Calculated properties

| formula | space group | method | energy width ΔE of the hyperbolic window [eV] | mean ε2 over 800–2500 nm (interband only, no Drude term) |
|---|---|---|---|---|
| CaPdAu3 | Cmcm | r²SCAN | 0.00 | 32 |
| YAu4Ga | P2/m | r²SCAN | 0.00 | 54 |
| LaYB12 | P4/mmm | r²SCAN | 0.00 | 1.0 |
| SrMgZn11 | C2/m, No. 12 | r²SCAN | 0.00 | 65 |
| HfTi2NiCu2Al3 | Amm2, No. 38 | r²SCAN | 0.00 | 43 |
| CaIrSi2 | Cmcm, No. 63 | r²SCAN | 0.00 | 22 |
| InBi5 | Cmmm | r²SCAN+rVV10 | 0.00 | 79 |
| Ca3Ag3Au2 | P-62m, No. 189 | r²SCAN | 0.00 | 32 |